Task: estimate the r²SCAN+D3(BJ) result for AuF6Ru (space group #163) (remark: another spin order may be lower).
Answer: magnetic moment 3.00 μB/formula unit

Q: What does DFT-LDA give for Te4TiV (space group #10)?
A: The net moment is 0.99 μB/formula unit.

Task: estimate the r2SCAN meta-GGA result for Fe6PtGe (space group P4/mmm) (remark: another spin order may be lower).
Answer: net magnetic moment 16.50 μB/formula unit

Q: What does r2SCAN meta-GGA give for MnPd5Cu2 (space group I4/mmm)?
A: The net moment per formula unit is 0.00 μB.

Q: What does PBEsol+SOC give for AuCrFe2N (space group #123) (remark: another spin order may be lower)?
A: The net magnetic moment is 6.03 μB/formula unit.

Q: What does r²SCAN+rVV10 give for Cd3Si6P8 (space group P4332)?
A: The magnetic moment is 0.00 μB per formula unit.

Task: estimate the r2SCAN meta-GGA result for PdPtSn2Zr2 (space group #115).
Answer: net magnetic moment 0.00 μB/formula unit

Q: What does r²SCAN+U give for Mo2O6Sc (space group #4)?
A: The net magnetic moment is 0.00 μB per formula unit.